DFT results

Ca4Ti4O11 (space group P1) by HSE06 -> calculated band gap 0.6 eV
YCrS3 (space group Pnma), calculated at 600 K by r2SCAN -> phonon thermal conductivity in the a direction inside one 100 nm grain 1.6 W/mK, phonon thermal conductivity in the b direction inside one 100 nm grain 1.3 W/mK, intragrain lattice thermal conductivity along c for a grain size of 100 nm 1.2 W/mK
CrMoO4 (space group Cmm2) by r2SCAN -> atomic volume 10 Å3/atom
Cs3ReH8 (space group I-42m) by r2SCAN -> cesium 5p occupation number per atom 6.0, barycentre of the filled part of the Cs 5p band referenced to the valence band edge Ev -9.88 eV, rhenium 5d occupation number per atom 6.3, barycentre of the filled part of the Re 5d band referenced to the valence band edge Ev -2.74 eV, hydrogen 1s occupation number per atom 1.3, barycentre of the filled part of the H 1s band referenced to the valence band edge Ev -3.69 eV